DFT results

Cu2Fe3P6TeO24 (P1) by r2SCAN+U => opposite-spin valence band edge below the VBM 0.06 eV, opposite-spin conduction band edge above the CBM 0.47 eV
C17H15N2O2 (Cc) by r2SCAN+rVV10 => opposite-spin valence band edge below the VBM 0.92 eV, opposite-spin conduction band edge above the CBM 1.28 eV
Tb6RhBr10 (P-1) by r2SCAN+rVV10 => opposite-spin valence band edge below the VBM 0.06 eV, opposite-spin conduction band edge above the CBM 0.60 eV
Cs2TlYbF6 (Fm-3m) by r²SCAN => opposite-spin valence band edge below the VBM 0.29 eV, opposite-spin conduction band edge above the CBM 3.94 eV